Simulation summary

crystal, space group, case, method, frequency at 50% cumulative lattice thermal conductivity for 100 nm grains [cm-1], frequency at 90% cumulative lattice thermal conductivity for 100 nm grains [cm-1]
Sr2GdRuO6, P2_1/c, evaluated at temperature T = 300 K, r2SCAN, 64, 189